compound & space group & functional & unit-cell volume (16 atoms) [Å³] \\
\hline
ScHfIr$_{2}$ & Fm$\bar{3}$m & rev-vdW-DF2 & 272.0 \\